At the r2SCAN level, Sr2Bi2Ti2OF2 (I4/mmm, no. 139) (remark: without LO-TO splitting) shows a highest phonon wavenumber at q = 0 (without LO–TO splitting) of 464 cm^-1.